First-principles data

Within r2SCAN, Zr2Fe2Al in Immm, no. 71 is found to have an energy above the hull (EAH) of 148 meV/atom, a cohesive energy of 5.05 eV atom⁻¹, a total DOS at the Fermi energy of 0.63 per eV per atom, an unrenormalized Sommerfeld coefficient γ_0 of 7.40 mJ/(mol K²) and a ρ_calc of 6.34 g/cm3.